Simulation summary

Crystal; Symmetry; System; Method; Remark; Result
Pt7Cu; Fm-3m; -; DFT-LDA; -; density of states within about 0.2 eV of the Fermi energy 1.217 states/eV per atom
Ba2 In6 Sn3; P-62m; -; DFT (r2SCAN); -; "plasma energy ħω_p 3.45 eV; r.m.s. Fermi speed 5.65 ×10⁵ m/s; ρ_0 × λ 24.8 ×10⁻¹⁶ Ω m²; min. plasma freq. 3.36 eV; max. plasma freq. 3.50 eV; product of resistivity and electron mean free path along the most favourable axis 23.3 ×10⁻¹⁶ Ω m²"
WSi2(001) [I4/mmm] on SrSb2O6(10-12) [P-31m]; -; -; r2SCAN+rVV10 with HSE06 band edges; this method failed a lab check: a barrier's change between two metals on one substrate; "n-type barrier height 0.51 eV; p-type barrier height 4.34 eV"
Ca1 Pb1 Se2; R-3m; -; GLLB-SC; -; reciprocal of the direction-averaged inverse hole effective mass 0.357 mₑ
Ho3 Se2 Sn1(01-12) surface; P-3m1; -; r2SCAN+rVV10; -; work function φ 3.37 eV
B5 F3 Ga6 O15; P6_3/m; -; DFT (r2SCAN); -; ΔE_f -2.44 eV atom⁻¹
Ac4 Cu4 O4 S3 Se1; I4mm; -; hybrid DFT (HSE06); -; AcCuOS–AcCuOSe mixing energy (P4/nmm endmembers as reference) 0.925 meV atom⁻¹
Ag2 S1 Se2 Sn1; Cmc2_1; antisite sulfur on the selenium sublattice, at the defect's most favorable μ limit; r2SCAN+rVV10 with HSE06 band edges; -; "formation energy in the 0 charge state with the Fermi level at the valence band maximum 0.07 eV; formation energy in the -1 charge state with the Fermi level at the valence band maximum 1.49 eV"
As1 Ba1 Pt2; I-42d; -2% [110] uniaxial strain; DFT-LDA; -; volume 26.2 Å^3/atom
Bi2 Cs5 P1 Sn1; Pnma; temperature: 300; Boltzmann equation in r2SCAN+rVV10; -; "isotropically averaged lattice contribution to the thermal conductivity at 300 K (vdW-corrected r2SCAN) 0.26 W m-1 K-1; minimum principal component of κ_ph(300 K) from the BTE at the r²SCAN level 0.22 W m-1 K-1; lattice thermal conductivity anisotropy ratio κ_max/κ_min at 300 K (BTE, r2SCAN) 1.46; average phonon linewidth-to-frequency ratio at 300 K from the Boltzmann transport equation with r2SCAN 5.01 %; off-diagonal share of the lattice thermal conductivity at 300 K from r2SCAN Boltzmann transport 40.60 %"
Ba3WN4; Pnma; -; DFT (r2SCAN); -; "W-site V_zz 12.8 ×10²¹ V/m²; EFG asymmetry parameter η at the W site 0.75"
Ba1 Ga2 In1 Sn1; Imm2; -; DFT (r2SCAN); -; "intensity reflection coefficient at 450 nm 64 %; intensity reflection coefficient at 550 nm 60 %; intensity reflection coefficient at 633 nm 59 %; intensity reflection coefficient at 650 nm 59 %"
Cu1 O6 Se2 Zn1; P2_1/c; -; DFT (r2SCAN); -; "G-modulus 40.7 GPa; E 101 GPa; Poisson coefficient 0.24; volumetric mass density 5.44 g/cm³; bulk modulus (K) 63.3 GPa; A^U 0.37"
Cu2 Ge1 S2 Se2 Zn1; Fmm2; -; r2SCAN shifted to the HSE06 gap; -; "index of refraction for a-polarized light (589 nm) 3.09; b-axis refractive index at 589 nm 3.26; real part of the refractive index for E ∥ c at 589 nm 3.47"
In0.4375Ga0.5625As0.9375Sb0.0625/In0.375Al0.3125Ga0.3125As, pseudomorphic on InP(001); -; -; HSE06 + SOC; -; "band offset CBM(second layer) − CBM(first layer) 0.348 eV; band offset VBM(first layer) − VBM(second layer) 0.240 eV; calculated E_g(first layer) 0.539 eV; calculated E_g(second layer) 1.127 eV"
Mg2NiWO6; P21/c; -; r2SCAN+U; -; bulk modulus K 167 GPa
La1 Ru1 Sn3; I4mm; -; PET-OMAD-S (machine-learned potential); -; "G_VRH 15.63 GPa; isotropic Young's modulus in the Voigt–Reuss–Hill (VRH) scheme 44.05 GPa; elastic modulus C11 102.5 GPa; elastic modulus C12 70.60 GPa; elastic modulus C13 65.62 GPa; elastic modulus C33 118.3 GPa"
Ba8 Pd1 Rh3; R-3m; -; r2SCAN+rVV10; metallic, and in good metals electrons carry most of the heat; "ratio of bulk modulus to shear modulus 1.93; speed of longitudinal sound waves 2.06 km s⁻¹; shear sound velocity 1.14 km s⁻¹; Debye velocity 1.27 km s⁻¹; characteristic Debye temperature Θ 109 K; κ_ph,min 0.20 W m-1 K-1"
Cu2 Hf1 Sc1; Fm-3m; -; DFT (r2SCAN); -; "free-carrier plasma energy without interband screening 4.51 eV; lowest plasmon excitation energy 13.50 eV; quasi-static Q_LSPR (−ε_1/ε_2) at 633 nm 0.11; solar-weighted absorptance of an optically thick sample 45 %; luminous transmittance of a 10 nm thick film 40 %; average interband ε₂ between 800 and 2500 nm 28"
Cd1 K2 Rb2 Sb2; R-3m; -; DFT (PBEsol); -; lowest zone-centre optic mode frequency (negative when imaginary) 23.95 1/cm
Sc1 Si1 Sm1; I4/mmm; -; DFT (r2SCAN); -; "G-modulus 51.3 GPa; E 125 GPa; Poisson coefficient 0.22; volumetric mass density 5.20 g/cm³; bulk modulus (K) 74.5 GPa; A^U 0.25"
As3 Cu1 O8; C2/m; -; DFT (r2SCAN); -; lowest zone-centre optic mode frequency (negative when imaginary) 36.86 1/cm
Ca2 Ga2 Se5; P-3m1; -; r2SCAN+D3(BJ); -; volume 25.8 Å^3/atom
C12H10Cl2N2; P-1; -; r2SCAN+rVV10; -; volume 9.9 Å^3/atom